Computed values

According to MACE-MPA-0+D3(BJ) (machine-learned potential), Hf2Se3Te (P21/m) has a cell volume V (12 atoms) of 306.6 Å³.

According to PET-OMat-S (machine-learned potential), In$_5$Ga$_3$NAs$_7$ (R3) has a cell volume V (hexagonal axes, Z = 3) of 1121 Å³ and a volume per atom of 23.36 Å³.

At the SevenNet-l3i5 (machine-learned potential) level, FeInGaO$_4$ (R3m) (remark: not the ground state) shows a cell volume V (hexagonal axes) of 259.6 Å³ and a number of atoms in the cell of 21.

According to r²SCAN, Na$_2$SnI$_4$ (C2/m) has a cell volume V of 2717 Å³ and a number of formula units Z of 10.

According to GGA-PBEsol, copper dialuminide (P4/mmm) has a cell volume V (3 atoms) of 47.48 Å³.

According to vdW-DF3-opt1, P (P42/mnm) has a cell volume V of 69.48 Å³ and a number of atoms in the cell of 4.

At the r²SCAN level, neptunium sesquisulfide (Pnma) shows a cell volume V (20 atoms) of 461.6 Å³.

According to MACE-MPA-0 (machine-learned potential), indium antimonide-IV (Cmcm) (remark: doubtful: it relaxed to a cell whose proportions differ from the given one's by over 8%) has a cell volume V (Z = 12) of 705.1 Å³.

According to GFN1-xTB (tight binding), Mo2S3Se (P3m1) (remark: doubtful: it relaxed to a cell whose proportions differ from the given one's by over 8%) has a cell volume V of 110.7 Å³, a number of formula units Z of 1 and a volume per atom of 18.45 Å³.

At the r²SCAN level, Mg$_2$Zn$_3$Se$_2$Te$_3$ (R3m) shows a cell volume V (hexagonal axes) of 838.1 Å³ and a number of atoms in the cell of 30.

At the rev-vdW-DF2 level, Mo$_3$Se$_2$Te$_4$ (P3m1) shows a cell volume V of 219.7 Å³ and a number of formula units Z of 1.

According to mBEEF, ZnCd$_2$ (Fm$\bar{3}$m) has a cell volume V (12 atoms) of 263.7 Å³.

According to r2SCAN+rVV10, C$_{10}$H$_{10}$Br$_2$Cl$_4$N$_2$O$_2$U (C2/m) has a cell volume V (Z = 2) of 896.5 Å³.

At the BEEF-vdW level, PbSnSeS (Pmm2) shows a cell volume V (8 atoms) of 230.2 Å³.

At the HSE level, Li$_{12}$UMo$_5$O$_{24}$ (P1) shows a cell volume V of 570.8 Å³, a number of atoms in the cell of 42 and a volume per atom of 13.59 Å³.

According to GGA-PBEsol, TaWMo$_4$RuIr (Pmm2) has a cell volume V (Z = 1) of 122.8 Å³ and a volume per atom of 15.35 Å³.

At the GGA-PBE level, HgV$_2$P$_4$O$_{14}$ (P$\bar{1}$) (remark: doubtful) shows a cell volume V (21 atoms) of 271.7 Å³.

At the r²SCAN level, In2C3 (C2/m) shows a cell volume V (Z = 2) of 160.2 Å³ and a volume per atom of 16.02 Å³.

At the MS2 level, Ti$_2$PSb (P6$_3$/mmc) shows a cell volume V of 141.7 Å³ and a number of formula units Z of 2.

At the GGA-PBEsol level, ordered In$_{0.75}$Al$_{0.25}$P (P3m1) shows a cell volume V of 192.2 Å³ and a number of atoms in the cell of 8.

At the GGA-PBEsol level, V$_3$Se$_4$ (P$\bar{1}$) shows a cell volume V (7 atoms) of 119.1 Å³.

At the r²SCAN level, V$_2$IrB$_2$ (P4/mbm) shows a cell volume V of 102.6 Å³ and a number of formula units Z of 2.

At the GGA-PBEsol level, TaV$_3$Cu$_2$ (Amm2) shows a cell volume V (12 atoms) of 158.6 Å³.

According to GGA-PBEsol, perovskite-type RbNbO3 (Amm2) has a cell volume V (10 atoms) of 134.4 Å³.

At the r²SCAN level, Zr$_3$Pt (Pm$\bar{3}$n) shows a cell volume V (Z = 2) of 161.1 Å³.

According to GGA-PBEsol, manganese (Fm$\bar{3}$m) has a cell volume V of 41.40 Å³, a number of atoms in the cell of 4 and a volume per atom of 10.35 Å³.

According to GGA-PBEsol, MnP-type WP (Pnma) has a cell volume V of 114.5 Å³, a number of atoms in the cell of 8 and a volume per atom of 14.31 Å³.

According to DFT-LDA, Pd$_3$NiSi$_2$ (P$\bar{4}$m2) has a cell volume V of 84.27 Å³ and a number of formula units Z of 1.

According to r²SCAN, Hf3Nb2Ir3 (P63/mcm) has a cell volume V (16 atoms) of 289.0 Å³ and a volume per atom of 18.06 Å³.

At the MS2 level, Ag2TiSe3 (Imm2) shows a cell volume V (12 atoms) of 306.5 Å³ and a volume per atom of 25.54 Å³.

According to DFT-LDA, 4H-tin diselenide (P6$_3$mc) has a cell volume V of 145.5 Å³, a number of formula units Z of 2 and a volume per atom of 24.24 Å³.

At the HSE level, BiTa$_3$O$_9$ (P2$_1$/m) shows a cell volume V (26 atoms) of 337.5 Å³ and a volume per atom of 12.98 Å³.